First-principles data

cubic AlNi₆Nb (Pm3̄m) | DFT (r2SCAN) | cell volume 367.4 Å³ | number of formula units Z 4 | volume per atom 11.48 Å³
monoclinic ordered Hg₀.₄Cd₀.₄Zn₀.₂Te (C2) | DFT (r2SCAN) | cell volume (20 atoms) 677.2 Å³
orthorhombic ZnHgCdTe₃ (Imm2) | PET-OMAD-S (machine-learned potential) | cell volume (Z = 2) 386.3 Å³
rhombohedral Zn₂Pb₃S₂Se₃ (R3m) | hybrid DFT (HSE06) | cell volume (hexagonal axes) 767.1 Å³ | number of formula units Z 3 | volume per atom 25.57 Å³
TlBaF5 (Pmn21) | r2SCAN+rVV10 | cell volume (14 atoms) 204.0 Å³
cubic W₄ZrSc (F4̄3m) | r2SCAN+SOC | cell volume (Z = 4) 441.6 Å³ | volume per atom 18.40 Å³
tetragonal Sn₄Au₄SrBa (P4mm) | DFT (PBEsol) | cell volume 250.3 Å³ | number of formula units Z 1
Mg6Sc6Zr2Ti (Fmmm) | DFT (r2SCAN) | cell volume 1379 Å³ | number of atoms in the cell 60
tetragonal UNTe (P4/nmm) | DFT (r2SCAN) | cell volume (6 atoms) 131.3 Å³ | volume per atom 21.89 Å³
Cd3GeBr8 (R-3m) | r2SCAN+rVV10 | cell volume (hexagonal axes, Z = 3) 1042 Å³
cubic NaSb (F4̄3m) | PET-OMat-S (machine-learned potential) | cell volume 373.5 Å³ | number of formula units Z 4
orthorhombic Mo₂Ti₃Si₃ (Amm2) | DFT (r2SCAN) | cell volume 471.7 Å³ | number of atoms in the cell 32 | volume per atom 14.74 Å³
gallium(III) nitride | DFT (PBE) | cell volume 48.60 Å³ | number of formula units Z 2
orthorhombic Rb₃SbS₄ (Pnma) | r2SCAN+rVV10 | cell volume (Z = 4) 1025 Å³
tetragonal CoCuP (P4/nmm) | DFT (LDA) | cell volume (Z = 2) 67.81 Å³
CaSiN2 (I-42d) | PET-OMAD-S (machine-learned potential) | cell volume (Z = 4) 190.7 Å³
Ag2NiFeO4 (C2/m) | r2SCAN+U | cell volume 191.7 Å³ | number of formula units Z 2
CuInSe2 (R3m) | PET-OMat-S (machine-learned potential) | cell volume (hexagonal axes, 12 atoms) 303.6 Å³
HgAs2O6 (P-31m) | r2SCAN+D4 | cell volume 102.5 Å³ | number of atoms in the cell 9
hexagonal niobium ditelluride (P6̄m2) | rVV10 | cell volume 333.5 Å³ | number of atoms in the cell 12
trigonal LuBaO₆I (P312) | DFT (PBEsol) | cell volume 147.0 Å³ | number of formula units Z 1
tetragonal tungsten dioxide (I4₁/amd) | PET-MAD-S 1.6 (machine-learned potential) | cell volume 130.0 Å³ | number of atoms in the cell 12 | volume per atom 10.84 Å³
monoclinic ordered Cd₀.₂Zn₀.₈O (C2/m) | MACE-MPA-0 (machine-learned potential) | cell volume 217.3 Å³ | number of atoms in the cell 20
tetragonal Ge₅Te₄Se (I4/mmm) | r2SCAN+rVV10 | cell volume 507.4 Å³ | number of formula units Z 2